Calculated properties

| Formula | Symmetry | Case | Functional | Result | measured |
|---|---|---|---|---|---|
| Fe4Ni | R-3m | - | r2SCAN | total magnetic moment per atom 2.42 μB per atom | Fe0.8Ni0.2 (alloy): saturation moment per atom 2.22 μB |
| MnPtSb | F-43m | (331)-oriented surface | r2SCAN | specific surface energy 1.13 J m-2 | - |
| BaMnSnS4 | Fdd2 | - | r2SCAN+rVV10 | Mn-site μ_spin magnitude (incl. SOC) 4.17 Bohr magnetons | - |
| MnNi2PdN | P4/mmm | - | r2SCAN | elastic stiffness constant C11 331 GPa; elastic stiffness constant C12 143 GPa; elastic stiffness constant C13 126 GPa; elastic stiffness constant C33 320 GPa; elastic stiffness constant C44 70.0 GPa; elastic stiffness constant C66 76.8 GPa | - |
| Cs3OI | Pm-3m | - | r2SCAN | hole effective mass (harmonic mean over directions) 1.026 m_0 | - |
| Cu3Au(111) on an IrSi(010) substrate | - | - | r2SCAN+rVV10 | separation work 3.16 J m-2; smallest cross-interface atomic separation 2.26 Å; ΔΦ (Cu3Au relative to IrSi) -0.20 eV | - |
| SnPt2O6 | C2/m | nanosheet, 2-layer-thick film | HSE06+D3 | surface electron affinity (EA) 4.91 eV | - |
| In3SCl7 | P3m1 | - | HSE06 | calculated minimum direct band gap 4.03 eV; calculated band gap with SOC 3.96 eV | - |
| Ni2PtIn | I-4m2 | - | r2SCAN | magnetization 0.21 T | - |
| Cu3Mo2O9 | Pnma | (001)-oriented surface, outermost layer O, subsurface O and Mo | r2SCAN | sphere-integrated magnetic moment of the topmost copper atoms 0.64 Bohr magnetons | - |
| PbCdSn2Te2Se2 | Pmmm | - | r2SCAN | mean separation ⟨d⟩ between tellurium and its 6 closest neighbors 3.085 Å | - |
| Y4NiAu3 | Pmm2 | - | r2SCAN | volume 22.9 Å³/atom | - |